{"formula": "K2Ag2GeBr6", "sg": "C2/m", "xc": "r2SCAN+rVV10", "energy separation ΔE to the next valence band [eV]": 0.56}
{"formula": "Ruddlesden–Popper antiperovskite Li7O2Br3", "case": "neutral bromine vacancy defect (12-fold site), relative to the pure elements, supercell of 24 atoms", "xc": "PBEsol", "E_f [eV]": 4.02}
{"formula": "Rh4CuIn3", "sg": "P4/mmm", "xc": "r2SCAN", "Re(ε) at 633 nm": -1.5, "imaginary part of the dielectric function at 633 nm": 21}
{"formula": "V2Mo6Al", "sg": "C2/m", "xc": "r2SCAN", "Vzz(V) [×10²¹ V/m²]": -2.25, "V quadrupolar asymmetry parameter ηQ": 0.75, "absolute value of the nuclear quadrupole coupling constant of vanadium [MHz]": 2.83, "maximum vanadium nuclear quadrupole resonance (NQR) frequency [MHz]": 0.570, "Vzz(Al) [×10²¹ V/m²]": 0.45, "Al quadrupolar asymmetry parameter ηQ": 0.92}
{"formula": "K3GdNb2O8", "sg": "P-3m1", "case": "Gd-155 Mossbauer data", "xc": "r2SCAN", "Gd IS (vs. SmPd3 source) [mm/s]": 0.50, "quadrupolar coupling constant at the Gd nucleus [mm/s]": -4.11, "Vzz(Gd) [×10²¹ V/m²]": -9.35, "Gd quadrupolar asymmetry parameter ηQ": 0.00}
{"formula": "NaBeH3", "sg": "P2_1/c", "xc": "r2SCAN", "mean atomic volume [Å³ per atom]": 10.7}
{"formula": "Mg3Ag2Ga", "sg": "P4/mmm", "xc": "r2SCAN", "bulk elastic modulus [GPa]": 65}
{"formula": "RbNaHg2Sb2", "sg": "P-3m1", "xc": "r2SCAN+rVV10", "mean atomic volume [Å³ per atom]": 31.2}
{"formula": "Y2Co2Cu", "sg": "Immm", "case": "(001) face, Y-terminated, with Co2Cu beneath", "xc": "r2SCAN", "work function Φ [eV]": 2.60}
{"formula": "I-42d MgGeAs2(110) on I-42d AgAlSe2(110), fit 2", "xc": "r2SCAN+rVV10 with HSE06 band edges", "remark": "this method missed its lab check", "VBO (MgGeAs2 relative to AgAlSe2) [eV]": 0.76, "CBO (MgGeAs2 relative to AgAlSe2) [eV]": -0.04}
{"formula": "Ti2Ir2BiAs", "sg": "Pm", "case": "arsenic vacancy defect, Wyckoff position 1b at (0.62, 0.5, 0.39), most favourable chemical potential limit for the defect", "xc": "r2SCAN with HSE06 band edges", "remark": "further charges may be stable", "defect formation energy of the +1 charge state for EF at the valence band edge [eV]": 3.44, "defect formation energy of the 0 charge state for EF at the valence band edge [eV]": 3.88, "defect formation energy of the -1 charge state for EF at the valence band edge [eV]": 4.48, "defect formation energy of the -2 charge state for EF at the valence band edge [eV]": 5.31, "defect formation energy of the -3 charge state for EF at the valence band edge [eV]": 6.25}
{"formula": "TbIrGe", "sg": "Pnma", "xc": "r2SCAN", "Re(ε) at 633 nm": 6.2, "imaginary part of the dielectric function at 633 nm": 13}
{"formula": "hexagonal barium bromide", "sg": "P-62m", "xc": "r2SCAN+rVV10", "electron DOS effective mass [m0]": 0.57, "effective DOS Nc (T = 300 K) [cm^-3]": 1.1e+19, "gap to the next-higher conduction band [eV]": 0.91, "valence-band hole effective mass [m0]": 2.2, "hole DOS effective mass [m0]": 9.2, "effective density of states in the valence band at room temperature [cm^-3]": 7e+20}
{"formula": "Nb5Si", "sg": "Cmmm", "xc": "r2SCAN", "bulk elastic modulus [GPa]": 180}
{"formula": "Ca2BiVO6", "sg": "Cmc21", "case": "(110) surface, ending in O over CaO, from the bulk band edges", "xc": "r2SCAN", "valence band maximum below the vacuum level [eV]": 5.47}
{"formula": "Ba4Zr3O10", "sg": "I4/mmm", "xc": "r2SCAN", "CBM effective mass [m0]": 0.54}